Simulation summary

When CuO11V4 [Cm] is calculated with r2SCAN+U, the unit cell volume (Z = 2) is 367.7 Å³.
When AgCu2Sn [F-43m] is calculated with PBE, the unit cell volume (Z = 4) is 263.3 Å³.
When Mg3MnO4 [I4/mmm] is calculated with r2SCAN+U, the unit cell volume (Z = 2) is 156.8 Å³.
When Y2ScInN [P4/mmm] is calculated with PBEsol, the unit cell volume (Z = 1) is 100.8 Å³.
We ran PET-MAD-S 1.6 (machine-learned potential) on HfTiSi2 [Cmmm] and found that its unit cell volume is 127.7 Å³, its number of formula units Z is 2 and its volume per atom is 15.96 Å³.
When Be4Rh3 [C2/m] is calculated with r2SCAN, the unit cell volume (28 atoms) is 287.3 Å³ and the volume per atom is 10.26 Å³.
When Co2Cr [Fmmm] is calculated with HSE06, the unit cell volume is 122.3 Å³ and the number of atoms in the cell is 12.
We ran r2SCAN+U on CuMnO6Te [P42nm] and found that its unit cell volume (Z = 2) is 187.0 Å³ and its volume per atom is 10.39 Å³.
When Bi2Ge5S8 [Cm] is calculated with r2SCAN+rVV10, the unit cell volume (Z = 2) is 676.2 Å³.
We ran OFR2 on half-Heusler CoGeNb and found that its unit cell volume is 180.0 Å³, its number of formula units Z is 4 and its volume per atom is 15.00 Å³.
When NaCl-type AsSc is calculated with LDA, the unit cell volume (8 atoms) is 153.6 Å³.
We ran PBEsol on HfO6Sc2Sr [R-3] and found that its unit cell volume (hexagonal axes) is 415.7 Å³ and its number of atoms in the cell is 30.
We ran r2SCAN on Ba2Mg15In2 [R-3m] and found that its unit cell volume (hexagonal axes, Z = 3) is 1496 Å³ and its volume per atom is 26.24 Å³.
We ran PBEsol on Ga2S8Zn5 [I-4m2] and found that its unit cell volume (30 atoms) is 591.7 Å³.
When GaMn6Nb4Zn [P-3m1] is calculated with r2SCAN, the unit cell volume is 177.6 Å³ and the number of formula units Z is 1.
When Ti4RuBi2 [I4/mcm] is calculated with r2SCAN, the unit cell volume (Z = 4) is 576.5 Å³.
We ran r2SCAN on ZrVAs [P-62m] and found that its unit cell volume (Z = 3) is 151.4 Å³.
We ran LDA on BeCd3S4 [P-43m] and found that its unit cell volume (Z = 1) is 166.8 Å³.
We ran rev-vdW-DF2 on HgF [I4/mmm] and found that its unit cell volume (8 atoms) is 150.2 Å³ and its volume per atom is 18.77 Å³.
We ran r2SCAN on Sr2Os2O7 [Imm2] and found that its unit cell volume (Z = 4) is 577.7 Å³ and its volume per atom is 13.13 Å³.
We ran MACE-MPA-0 (machine-learned potential) on GeO8Si2Sn [C2] and found that its unit cell volume is 402.1 Å³, its number of formula units Z is 2 and its volume per atom is 16.75 Å³.
When Gd3YFe4O12 [Pm] is calculated with r2SCAN+U, the unit cell volume (20 atoms) is 229.6 Å³ and the volume per atom is 11.48 Å³.
When CuGeSbTe [R3m] is calculated with SevenNet-0 (machine-learned potential), the unit cell volume (hexagonal axes, Z = 3) is 338.4 Å³.
When Hf3NbO8 [Cmmm] is calculated with PBEsol, the unit cell volume (24 atoms) is 250.6 Å³.
When Ag3Al [Fm-3m] is calculated with r2SCAN, the unit cell volume (Z = 4) is 267.2 Å³.
When Zr3NbPd8 [C2/m] is calculated with r2SCAN, the unit cell volume (24 atoms) is 404.2 Å³ and the volume per atom is 16.84 Å³.
When Ba2NbO6Ti [P4/mmm] is calculated with PET-OMat-S (machine-learned potential), the unit cell volume is 137.6 Å³ and the number of formula units Z is 1.
We ran r2SCAN+U on BiCoO3 [R-3] and found that its unit cell volume (hexagonal axes) is 443.4 Å³ and its number of atoms in the cell is 30.
We ran PET-OMAD-S (machine-learned potential) on Al2In2Li4S5Se3 [P1] and found that its unit cell volume is 353.7 Å³ and its number of formula units Z is 1.
We ran r2SCAN+rVV10 on O6Sb2Sn [C2/c] and found that its unit cell volume (Z = 4) is 454.6 Å³ and its volume per atom is 12.63 Å³.
We ran r2SCAN+rVV10 on CoS6TiW2 [P312] and found that its unit cell volume (Z = 6) is 1040 Å³.
When NiCo2CuSn4 [C2/m] is calculated with r2SCAN, the unit cell volume (16 atoms) is 275.0 Å³ and the volume per atom is 17.19 Å³.